Calculated properties

When an atomically thin sheet of InSe is calculated with vdW-DF-C09, the electron effective mass is 0.18 m_0.

We ran DFT (r2SCAN) on LaOBr (space group P4/nmm) and found that its average volume of lanthanum atoms by Bader partitioning is 19.6 Å3, its average volume of oxygen atoms by Bader partitioning is 13.1 Å3 and its average volume of bromine atoms by Bader partitioning is 32.9 Å3.

When Cu3(OH)2F4 (space group P21/c) is calculated with r2SCAN+U, the magnitude of CQ(H) is 0.234 MHz and the frequency of the uppermost H NQR line is 0.176 MHz.

We ran r2SCAN+rVV10 on NbI₃BrCl (space group P1̄) and found that its electron occupation of the 4d subshell per niobium atom is 3.8, its electron occupation of the 5p subshell per iodine atom is 5.1, its VBM-referenced center of mass of the occupied I 5p partial DOS is -1.66 eV, its electron occupation of the 4p subshell per bromine atom is 5.2, its VBM-referenced center of mass of the occupied Br 4p partial DOS is -2.14 eV and its electron occupation of the 3p subshell per chlorine atom is 5.3.

We ran DFT (r2SCAN) on the 119Sn Mössbauer resonance in Sn₄ZnPd₃Ca₂ (space group P4̄m2) and found that its average isomer shift relative to CaSnO₃ or SnO₂ is 1.81 mm/s.

We ran DFT (r2SCAN) on RbFe₂Se₂ (space group I4/mmm) and found that its net magnetic moment μ is 1.32 Bohr magnetons per atom.

When CuMgLaP₂ (space group P3m1) is calculated with DFT (r2SCAN), the electron Fröhlich parameter αe is 0.545, the polaron binding energy E_pol (electron) is 19 meV, the effective mass of the electron polaron is 0.62 m_0, the hole Fröhlich coupling constant is 0.496, the binding energy E_pol of a hole polaron is 17 meV and the polaron-renormalized hole effective mass is 0.58 m_0.

When NbAgNa₂Se₄ (space group I4̄2m) is calculated with hybrid DFT (HSE06), the calculated min. direct gap is 1.71 eV and the calculated Eg^SOC is 1.68 eV.

We ran r2SCAN+U on IrSnFeO₆ (space group P3̄1c) and found that its elastic constant C11 is 329 GPa, its elastic constant C12 is 174 GPa, its elastic constant C13 is 131 GPa, its elastic constant C33 is 210 GPa, its elastic constant C44 is 92.1 GPa and its elastic constant C15 is -12.0 GPa.

When the H interstitial in ordered Cd₀.₂₅Zn₀.₇₅Se (space group P4̄3m) is calculated with DD-RSH-CAM, the trap level Et − Ev (+/-) is 2.08 eV and the trap depth Ec − Et (+/-) is 0.63 eV.

We ran DFT (r2SCAN) on AgSc5S8 (space group F-43m) (at 300 K) and found that its phonon frequency below which 50% of the heat is carried is 37 1/cm and its phonon frequency below which 90% of the heat is carried is 151 1/cm.

When CuAgLa₂Si₂ (space group P6̄m2) is calculated with r2SCAN+D4, the formation energy is -0.63 eV atom⁻¹.

When V2GaC (space group P63/mmc) (-1.5% biaxial strain in the (0001) plane) is calculated with MS-PBEl, the mean atomic volume is 11.6 Å3/atom.

When P-3m1 Ac2O3(0001) on R-3c Al2O3(0001) is calculated with r2SCAN+rVV10, the ideal work of separation is 2.18 J m⁻², the d_min (film–substrate) is 1.76 angstrom and the interface dipole Δ is -0.737 eV.

When 2H-CoCuO₂ is calculated with TASK, the calculated direct–fundamental bandgap difference (TASK) is 0.37 eV.

When Al₂GaLi₃O₆ (space group C2/m) is calculated with DFT (r2SCAN), the electron occupation of the 4s subshell per gallium atom is 0.5, the VBM-referenced center of mass of the occupied Ga 4s partial DOS is -5.54 eV, the electron occupation of the 4p subshell per gallium atom is 0.8, the VBM-referenced center of mass of the occupied Ga 4p partial DOS is -3.53 eV, the electron occupation of the 3p subshell per aluminum atom is 0.7 and the VBM-referenced center of mass of the occupied Al 3p partial DOS is -3.43 eV.